{"compound": "NbVMnNi9", "space_group": "R3m", "method": "r²SCAN", "states at the Fermi level per eV per atom of its element (Nb 4d)": 0.27, "states at the Fermi level per eV per atom of its element (V 3d)": 1.16, "states at the Fermi level per eV per atom of its element (Mn 3d)": 0.13, "states at the Fermi level per eV per atom of its element (Ni 3d)": 0.27}
{"compound": "FeAl12", "space_group": "Im-3, cubic", "method": "r²SCAN", "states at the Fermi level per eV per atom of its element (Fe 3d)": 0.42, "states at the Fermi level per eV per atom of its element (Al 3p)": 0.13}
{"compound": "Ti2AsTe6", "space_group": "C2/m", "method": "r2SCAN+rVV10", "states at the Fermi level per eV per atom of its element (Ti 3d)": 0.33, "states at the Fermi level per eV per atom of its element (As 4s)": 0.082, "states at the Fermi level per eV per atom of its element (As 4p)": 0.11, "states at the Fermi level per eV per atom of its element (Te 5s)": 0.005, "states at the Fermi level per eV per atom of its element (Te 5p)": 0.36}